r2SCAN run on HfO8Si2Sn (P2, monoclinic), +2% biaxial strain in the (010) plane finished: energy difference ΔE with respect to the unstrained lattice = 6.848 meV per atom, average in-plane stress (tensile positive) = 5.289 GPa
PET-MAD-S 1.6 (machine-learned potential) run on NW (P63mc, hexagonal), -2.4% biaxial strain in the (0001) plane finished: energy difference ΔE with respect to the unstrained lattice = 7.848 meV per atom, average in-plane stress (tensile positive) = -4.822 GPa
bond-order (force field) run on TeZn (F-43m, cubic), -0.5% biaxial strain in the (110) plane finished: energy difference ΔE with respect to the unstrained lattice = 0.393 meV per atom, average in-plane stress (tensile positive) = -0.462 GPa
PET-OMat-S+D3(BJ) (machine-learned potential) run on AgCu7O4 (R-3m, rhombohedral), -3% uniaxial strain along [1-100] finished: energy difference ΔE with respect to the unstrained lattice = -1.372 meV per atom, σ_uniaxial (tensile > 0) = -0.531 GPa
MACE-MPA-0 (machine-learned potential) run on ZrWGa6 (C2/m), -2% biaxial strain in the (010) plane finished: energy difference ΔE with respect to the unstrained lattice = 6.622 meV per atom, average in-plane stress (tensile positive) = -3.381 GPa
GFN1-xTB (tight binding) run on ordered Ga0.5Al0.5P (P3m1, trigonal), -1% biaxial strain in the (0001) plane finished: energy difference ΔE with respect to the unstrained lattice = 2.175 meV per atom, average in-plane stress (tensile positive) = -1.626 GPa
PBEsol run on cubic antiperovskite Ca3NSb, -2% biaxial strain in the (111) plane finished: energy difference ΔE with respect to the unstrained lattice = 8.865 meV per atom, average in-plane stress (tensile positive) = -3.199 GPa
PBEsol run on δ-Al3Ni2 (P-3m1, trigonal), +3% uniaxial strain along [0001], other dimensions held (remark: doubtful) finished: energy difference ΔE with respect to the unstrained lattice = 11.13 meV per atom
revPBE+D3(BJ) run on w-BN, +2% biaxial strain in the (10-10) plane finished: energy difference ΔE with respect to the unstrained lattice = 14.56 meV per atom, average in-plane stress (tensile positive) = 19.27 GPa
Tersoff (force field) run on zincblende Si0.5Ge0.5 (F-43m, cubic), +0.5% biaxial strain in the (001) plane finished: energy difference ΔE with respect to the unstrained lattice = 0.504 meV per atom, average in-plane stress (tensile positive) = 0.756 GPa
SevenNet-0 (machine-learned potential) run on BrKO3 (R3m, rhombohedral), +3.6% biaxial strain in the (0001) plane, other dimensions held finished: energy difference ΔE with respect to the unstrained lattice = 7.753 meV per atom, average in-plane stress (tensile positive) = 1.592 GPa
MACE-MPA-0 (machine-learned potential) run on NiAs-type ScTe (P63/mmc, hexagonal), -2.4% uniaxial strain along [0001] finished: energy difference ΔE with respect to the unstrained lattice = 2.272 meV per atom, σ_uniaxial (tensile > 0) = -1.233 GPa